r2SCAN predicts that InCd3KO5 (R3m, no. 160) has a density of 6.81 g/cm³, an energy above the convex hull of competing phases of 70 meV per atom and an energy of cohesion of 3.48 eV per atom.

In the lab, TiRh (phase not stated) shows a density of 8.31 g/cm³. PBE gives TiRh (P4/mmm) a density of 8.35 g/cm³, an energy above the convex hull of competing phases of 8 meV per atom, an energy of cohesion of 6.24 eV per atom and a total density of states (TDOS) at EF of 1.35 per eV per atom.